Ca$_{3}$PtGa$_{3}$ [C2/m, monoclinic]; r2SCAN; average QTAIM charge of Ca 1.36 e; average QTAIM charge of Pt -1.69 e; average QTAIM charge of Ga -0.80 e